{"compound": "BaSnO2", "space_group": "P4mm", "method": "LDA", "unit cell volume (Z = 1) [Å³]": 69.02}